First-principles data

* CaCrSi4O10 in P4/ncc, at 300 K: r2SCAN+U median phonon scattering time for heat-carrying modes in the direction of poorest heat conduction 2.2 ps